First-principles data

compound, symmetry, theory, mean electron effective mass [electron masses]
orthorhombic InCl, Cmcm, PBEsol, 0.22